Calculated properties

Crystal; Space group; Case; Theory; Remark; Self-trapping energy E_ST [eV]
IrSiS; P21/c, #14; excess electron self-trapped as a small polaron; r2SCAN meta-GGA; no self-trapped carrier was found; 0.00
Cd4OS3; Pmn21, #31; hole self-trapping; r2SCAN meta-GGA; no self-trapped carrier was found; 0.00
chalcopyrite-ordered Ga2SbAs; -; hole self-trapping; r2SCAN+rVV10; no self-trapped carrier was found; 0.00